We ran GGA-PBEsol on the Si(111) surface with 2/3 ML of I and 1/3 ML of H at a strain of −0.5% (remark: counted from the hydrogen-terminated face) and found that its surface stress change is -0.559 N/m.
When Ge(111) with 1/3 ML each of As, F and Sb under +3% strain is calculated with VASP (PBE) (remark: counted from the hydrogen-terminated face), the surface stress change is 0.470 N/m.